At the DFT-r2SCAN level, KLiSb2S4 (Cmcm) shows a magnitude of the Li quadrupole coupling constant of 0.100 MHz, a highest nuclear quadrupole resonance frequency of lithium of 0.054 MHz, an antimony electric field gradient (Vzz) of 1.42 ×10²¹ V/m², an asymmetry parameter of the electric field gradient at Sb of 0.58, a magnitude of the Sb quadrupole coupling constant of 18.6 MHz and a highest nuclear quadrupole resonance frequency of antimony of 5.27 MHz.

At the r²SCAN + SOC level, the Sr-Ca-Sn compound SrCaSn (Pnma) (remark: The undoped crystal's own electrons and holes change the coefficient by 10 μV/K or more up to 10¹⁸ per cm³ at 600 K and up to 10¹⁹ at 900 K, and the second set's often at heavier doping and lower temperature too. Those values, of which some even have their sign reversed, hang on the gap, and on giving electrons and holes the same relaxation time. r2SCAN usually makes a gap too narrow. HSE06 gives these bands a gap of 0.64 eV) shows an intrinsic carrier density at 300 K of 2.5e+14 cm^-3, an intrinsic carrier density at 600 K of 1.9e+17 cm^-3 and an intrinsic carrier density at 900 K of 3e+18 cm^-3.

According to PET-OMAD-S (machine-learned potential), Y2W2S9 (P-1) has a lowest Γ-point phonon frequency excluding acoustic modes (imaginary reported as negative) of 40.26 cm-1.

According to DFT-r2SCAN, Ru2SbAs3 (Pm) has a ΔE_hull of 41 meV/atom, an E_coh of 4.33 eV per atom, a mass density of 8.42 g/cc and a ΔEf with SOC of -0.369 eV per atom.

At the r²SCAN+U+rVV10 level, Cs2AgCuBr4Cl2 (I4/mmm) shows a magnitude of the Br quadrupole coupling constant of 367 MHz, a highest nuclear quadrupole resonance frequency of bromine of 183 MHz, a chlorine electric field gradient (Vzz) of 16.2 ×10²¹ V/m², an asymmetry parameter of the electric field gradient at Cl of 0.00, a magnitude of the Cl quadrupole coupling constant of 32.1 MHz and a highest nuclear quadrupole resonance frequency of chlorine of 16.0 MHz.

According to r²SCAN+rVV10, amorphous Hf35La25Y25Ti15 oxide (remark: a learned potential made the glass) has a harmonic vibrational heat capacity per unit mass at 500 K of 0.403 J g⁻¹ K⁻¹ and a harmonic vibrational heat capacity per unit mass at 600 K of 0.415 J g⁻¹ K⁻¹.

At the DFT-r2SCAN level, the Sr-Pd-Ag compound SrPd3Ag9 (C2/m) shows a Fermi-level DOS projected onto Sr 4d orbitals (per eV per Sr atom) of 0.33, a Fermi-level DOS projected onto Pd 4d orbitals (per eV per Pd atom) of 0.26 and a Fermi-level DOS projected onto Ag 4d orbitals (per eV per Ag atom) of 0.044.

According to DFT-r2SCAN, HoNbO4 (P2/c) (remark: 4f moments left out) has a magnetization M of 0.00 Bohr magnetons per atom.

At the DFT-r2SCAN level, LuNiGe2 (Cmcm) shows a Tc (μ* = 0.10) of 1.5 K and a Tc (μ* = 0.16) of 0.47 K.

According to r²SCAN+U, Ti2P3NO13 (Cc) has a magnetization M of 0.00 Bohr magnetons per atom.

At the DFT-r2SCAN level, the La-Mn-Pt compound La3MnPt8 (R3m) shows a mean atoms-in-molecules (AIM) charge on La of 1.58 e, a mean atoms-in-molecules (AIM) charge on Mn of 0.82 e and a mean atoms-in-molecules (AIM) charge on Pt of -0.70 e.

At the r²SCAN+rVV10 level, barium gadolinium chloride (BaGdCl5) (C2/c) shows a saturation magnetic polarisation Js of 0.46 T.

According to r²SCAN+rVV10, BaAg2AsSe4 (I222) has a bulk elastic modulus of 39 GPa.

According to r²SCAN+rVV10, La2GaBi (Cmcm) has a mean Bader basin volume V_Bader of La of 26.1 Å³, a mean Bader basin volume V_Bader of Ga of 33.0 Å³ and a mean Bader basin volume V_Bader of Bi of 46.1 Å³.

At the HISS level, V3S3SeTe2 (Cm) (lattice fixed to that of Mo3S3SeTe2) shows a magnetization M of 0.33 Bohr magnetons per atom.

At the r²SCAN+rVV10 with HSE06 band edges level, Fm-3m Ir(110) on P31c Si3N4(10-10) (remark: this method failed a lab check: a barrier's change between two metals on one substrate) shows a φBn of 4.16 eV and a φBp of 1.99 eV.

At the DFT-PBEsol level, neutral antisite In on the Al sublattice in In3AlP2Sb2 (Fmm2) (periodic cell with 32 atoms) shows a calculated ε(lowest unoccupied) − ε(highest occupied) of 0.000 eV.

At the DFT-r2SCAN level, the Ba-Mg-Pt-Ag compound BaMgPtAg (R3m) shows a mean atomic volume of 26.2 Å^3/atom.

According to r²SCAN+U shifted to the HSE06 gap, cesium strontium chromium fluoride (CsSr2Cr2F11) (I4/mmm) has a long-wavelength index of refraction of 1.49, a high-frequency relative permittivity of 2.22, a refractive index n (λ = 589 nm) of 1.50, a zero-frequency electronic birefringence Δn(0) of 0.002, a birefringence at 589 nm of 0.002 and an Abbe number of 79.

According to r²SCAN + SOC, p-type conduction in Ag2GaBS4 (I-4) has a maximum S²σ/τ at 300 K of 20 ×10¹⁰ W/(m K² s), a maximum S²σ/τ at 600 K of 48 ×10¹⁰ W/(m K² s) and a maximum S²σ/τ at 900 K of 60 ×10¹⁰ W/(m K² s).

According to r²SCAN+D3(BJ)-ATM, Mg2Bi2S4IBr (Cm) (remark: doubtful: it includes the strain energy of another functional's geometry) has an E_mix (ref. MgBiS2Br and MgBiS2I, both C2/m) of -2.669 meV/atom.

According to DFT-r2SCAN, the Zr-Ru-Pd compound Zr6RuPd (I4/mmm) has a reflectance at 450 nm of 52 %, a reflectance at 550 nm of 60 %, a reflectance at 633 nm of 64 % and a reflectance at 650 nm of 64 %.

At the DFT-r2SCAN level, a (0001) slab of barium tantalum oxide (Ba5Ta4O15) (P-3m1) shows a surface ionization potential (IP) of 4.97 eV.

At the r²SCAN+rVV10 level, lanthanum yttrium telluride (LaYTe3) (C2/c) (ISPIN = 1) shows a calculated direct band gap of 1.41 eV.